NiCu3Al (I4mm, #107) | SG4 | unit cell volume (Z = 2): 117.1 Å³
SrPt4In (F-43m, #216) | r2SCAN meta-GGA | unit cell volume (24 atoms): 453.8 Å³
BiScO4 (Cmmm, #65) | r²SCAN+rVV10 | unit cell volume (Z = 2): 153.5 Å³
Sr2TcH6 (Fm-3m, #225) | r2SCAN meta-GGA | unit cell volume (Z = 4): 454.7 Å³